Hf3VRu8Ge4 in Pm-3m, double counting: fixed, bands: r2scan, kelvin: 600 / r2SCAN+DMFT at 600 K with a fixed double counting, paramagnetic / paramagnetic DMFT band gap: 0.0 eV / maximum persistent local moment μ$_{loc}$ (one Cartesian component, paramagnetic DMFT): 0.87 μ_B / largest instantaneous local magnetic moment along one axis from DMFT: 1.87 μ_B
Fe$_7$Ni$_3$ in C2/m / PBEsol+DMFT at 600 K with a fixed double counting, paramagnetic / paramagnetic DMFT band gap: 0.0 eV / largest instantaneous local magnetic moment along one axis from DMFT: 2.57 μ_B / long-time μ$_{loc}$ (DMFT): 2.22 μ_B